Computed values

r2SCAN predicts that Y₁₁Pd₄Al₉ intermetallic [No. 65] has an E above hull of 13 meV atom⁻¹, a cohesive energy of the solid of 4.57 eV/atom, a total DOS at the Fermi energy of 0.46 per eV per atom, a γ_band of 25.9 mJ/(mol K²) and a ρ_calc of 5.04 g/cm^3.
r2SCAN predicts that NiPd₈Al₂ intermetallic [No. 71] has an E above hull of 58 meV atom⁻¹, a cohesive energy of the solid of 4.49 eV/atom, a total DOS at the Fermi energy of 0.52 per eV per atom, a γ_band of 13.5 mJ/(mol K²) and a ρ_calc of 9.94 g/cm^3.
r2SCAN predicts that TaV2Mo6 [P-1] has an E above hull of 67 meV atom⁻¹, a cohesive energy of the solid of 5.76 eV/atom, a total DOS at the Fermi energy of 0.53 per eV per atom, a γ_band of 11.34 mJ/(mol K²), a ρ_calc of 10.33 g/cm^3 and a SOC-corrected formation energy of -0.081 eV/atom.
r2SCAN predicts that copper palladium selenide (CuPdSe₄) [No. 13] has an E above hull of 50 meV atom⁻¹, a cohesive energy of the solid of 3.20 eV/atom, a total DOS at the Fermi energy of 0.66 per eV per atom, a γ_band of 9.30 mJ/(mol K²) and a ρ_calc of 6.55 g/cm^3.
r2SCAN gives magnesium iridium germanide (Mg₂Ir₃Ge) [No. 166] an E above hull of 75 meV atom⁻¹, a cohesive energy of the solid of 5.14 eV/atom, a total DOS at the Fermi energy of 0.80 per eV per atom, a γ_band of 11.28 mJ/(mol K²), a ρ_calc of 12.04 g/cm^3 and a SOC-corrected formation energy of -0.360 eV/atom.
r2SCAN predicts that rhodium tin boride (Rh₃SnB) [No. 166] has an E above hull of 40 meV atom⁻¹, a cohesive energy of the solid of 5.57 eV/atom, a total DOS at the Fermi energy of 0.59 per eV per atom, a γ_band of 7.00 mJ/(mol K²), a ρ_calc of 10.22 g/cm^3 and a SOC-corrected formation energy of -0.408 eV/atom.
r2SCAN predicts that La₂Pt₉Ga₁₆ intermetallic [No. 71] has an E above hull of 10 meV atom⁻¹, a cohesive energy of the solid of 4.65 eV/atom, a total DOS at the Fermi energy of 0.31 per eV per atom, a γ_band of 20.0 mJ/(mol K²), a ρ_calc of 11.2 g/cm^3 and a SOC-corrected formation energy of -0.770 eV/atom.
r2SCAN gives cerium ruthenium rhodium phosphide (Ce₂RuRh₃P₄) [No. 115] an E above hull of 0.0 meV atom⁻¹, a cohesive energy of the solid of 5.62 eV/atom, a total DOS at the Fermi energy of 0.62 per eV per atom, a γ_band of 14.5 mJ/(mol K²) and a ρ_calc of 8.25 g/cm^3.
r2SCAN predicts that SrMg₃Ag intermetallic [No. 11] has an E above hull of 50 meV atom⁻¹, a cohesive energy of the solid of 2.08 eV/atom, a total DOS at the Fermi energy of 0.52 per eV per atom, a γ_band of 6.10 mJ/(mol K²) and a ρ_calc of 3.41 g/cm^3.
r2SCAN gives barium gallium oxide (Ba₄GaO) [No. 31] an E above hull of 39 meV atom⁻¹, a cohesive energy of the solid of 3.36 eV/atom, a total DOS at the Fermi energy of 0.56 per eV per atom, a γ_band of 7.92 mJ/(mol K²) and a ρ_calc of 4.34 g/cm^3.
r2SCAN gives ScRh₂Ga intermetallic [No. 225] an E above hull of 0.0 meV atom⁻¹, a cohesive energy of the solid of 5.47 eV/atom, a total DOS at the Fermi energy of 0.13 per eV per atom, a γ_band of 1.20 mJ/(mol K²) and a ρ_calc of 9.00 g/cm^3.
r2SCAN predicts that B2 CdCa has an E above hull of 0.0 meV atom⁻¹, a cohesive energy of the solid of 1.95 eV/atom, a total DOS at the Fermi energy of 0.59 per eV per atom, a γ_band of 2.78 mJ/(mol K²) and a ρ_calc of 4.55 g/cm^3.